According to r²SCAN, BaIr2In3 in Cmcm (remark: metallic, and in good metals electrons carry most of the heat) has a B/G of 3.72, a longitudinal acoustic velocity of 3.29 km/s, a transverse wave speed c$_T$ of 1.46 km/s, an average speed of sound of 1.65 km/s, a Debye temperature θ$_D$ of 171 K and a minimum lattice thermal conductivity of 0.42 W m-1 K-1.
According to r²SCAN, CaAl$_2$P$_2$ in P6$_3$/mmc, hexagonal has a mean Bader basin volume V$_{Bader}$ of Ca of 13.4 Å³, a mean Bader basin volume V$_{Bader}$ of Al of 9.8 Å³ and a mean Bader basin volume V$_{Bader}$ of P of 33.9 Å³.